DFT results

CoOs(NH3)6(SCN)6 in P-1, No. 2 was studied in r2SCAN+rVV10, where its unit cell volume (44 atoms) equals 502.0 Å³. MnGe2Se4 in C2/m was studied in r2SCAN+rVV10, where its cell volume V equals 360.2 Å³, its number of formula units Z equals 2 and its volume per atom equals 25.73 Å³. Within PBE+D3(BJ), hafnium tetrachloride (HfCl4) in P2/c, No. 13 is found to have a cell volume of 272.8 Å³ and a number of atoms in the cell of 10. Within r2SCANh, UVF6 (uranium vanadium fluoride) in Fm-3m, No. 225 is found to have a unit-cell volume of 611.2 Å³ and a number of formula units Z of 4.